{"formula": "Br3 Ir1 Te6", "sg": "R-3c", "xc": "r2SCAN+rVV10", "Ir 5d electron count per atom (filled states)": 8.1, "centroid of the occupied Ir 5d PDOS (E_VBM = 0) [eV]": -2.45, "Te 5s electron count per atom (filled states)": 1.9, "centroid of the occupied Te 5s PDOS (E_VBM = 0) [eV]": -10.96, "Te 5p electron count per atom (filled states)": 3.8, "centroid of the occupied Te 5p PDOS (E_VBM = 0) [eV]": -2.95}
{"formula": "Ag1 Cl5 Na1 Rb2", "sg": "Cmc2₁", "xc": "r2SCAN+rVV10", "Rb 4p electron count per atom (filled states)": 6.0, "centroid of the occupied Rb 4p PDOS (E_VBM = 0) [eV]": -8.95, "Ag 4d electron count per atom (filled states)": 9.5, "centroid of the occupied Ag 4d PDOS (E_VBM = 0) [eV]": -3.00, "Cl 3p electron count per atom (filled states)": 5.7, "centroid of the occupied Cl 3p PDOS (E_VBM = 0) [eV]": -1.66}
{"formula": "Ca1 Ni1 O9 P2 Sn1", "sg": "Pnma", "xc": "r2SCAN+U", "P 3p electron count per atom (filled states)": 1.0, "centroid of the occupied P 3p PDOS (E_VBM = 0) [eV]": -5.85, "O 2p electron count per atom (filled states)": 5.1, "centroid of the occupied O 2p PDOS (E_VBM = 0) [eV]": -3.48}
{"formula": "Ca1 Ir9 La2", "sg": "R-3m", "xc": "r2SCAN", "La 5d electron count per atom (filled states)": 2.3, "mean energy of the filled lanthanum 5d states measured from the Fermi level [eV]": -2.82, "La 4f electron count per atom (filled states)": 0.2, "mean energy of the filled lanthanum 4f states measured from the Fermi level [eV]": -1.81, "Ir 5d electron count per atom (filled states)": 7.9, "mean energy of the filled iridium 5d states measured from the Fermi level [eV]": -2.97}
{"formula": "Cl1 O2 Sb1 V1", "sg": "P2₁/m", "xc": "r2SCAN+U", "O 2p electron count per atom (filled states)": 5.0, "centroid of the occupied O 2p PDOS (E_VBM = 0) [eV]": -5.25, "Cl 3p electron count per atom (filled states)": 5.5, "centroid of the occupied Cl 3p PDOS (E_VBM = 0) [eV]": -4.12}
{"formula": "La6MgGa", "sg": "I4/mmm", "xc": "r2SCAN", "Ga 4p electron count per atom (filled states)": 2.2, "mean energy of the filled gallium 4p states measured from the Fermi level [eV]": -1.39}
{"formula": "Al1 Fe1 Nb1 Ni1", "sg": "F-43m", "xc": "r2SCAN", "Al 3p electron count per atom (filled states)": 2.5, "mean energy of the filled aluminum 3p states measured from the Fermi level [eV]": -3.40}
{"formula": "Ca1 Ga2 Sn2 Sr1", "sg": "P6₃/mmc", "xc": "r2SCAN", "Sn 5p electron count per atom (filled states)": 3.3, "mean energy of the filled tin 5p states measured from the Fermi level [eV]": -2.59}
{"formula": "Ga6 La1 Pt3", "sg": "P2₁/m", "xc": "r2SCAN", "Ga 4s electron count per atom (filled states)": 1.1, "mean energy of the filled gallium 4s states measured from the Fermi level [eV]": -6.82, "Ga 4p electron count per atom (filled states)": 2.0, "mean energy of the filled gallium 4p states measured from the Fermi level [eV]": -3.75}
{"formula": "KUOS2", "sg": "P21/m", "xc": "r2SCAN+rVV10", "O 2p electron count per atom (filled states)": 4.4, "centroid of the occupied O 2p PDOS (E_VBM = 0) [eV]": -3.69, "S 3p electron count per atom (filled states)": 4.5, "centroid of the occupied S 3p PDOS (E_VBM = 0) [eV]": -2.16}
{"formula": "K3 Li1 Pa3 Se8", "sg": "R-3m", "xc": "r2SCAN+rVV10", "K 3p electron count per atom (filled states)": 6.0, "centroid of the occupied K 3p PDOS (E_VBM = 0) [eV]": -14.76, "Pa 6d electron count per atom (filled states)": 2.4, "Pa 5f electron count per atom (filled states)": 1.8, "centroid of the occupied Pa 5f PDOS (E_VBM = 0) [eV]": -1.06, "Se 4p electron count per atom (filled states)": 4.6}
{"formula": "FeGa4Al", "sg": "I4/mcm", "xc": "r2SCAN", "Fe 3d electron count per atom (filled states)": 6.9, "mean energy of the filled iron 3d states measured from the Fermi level [eV]": -2.18, "Ga 4s electron count per atom (filled states)": 1.1, "mean energy of the filled gallium 4s states measured from the Fermi level [eV]": -6.11, "Ga 4p electron count per atom (filled states)": 2.0, "mean energy of the filled gallium 4p states measured from the Fermi level [eV]": -3.92}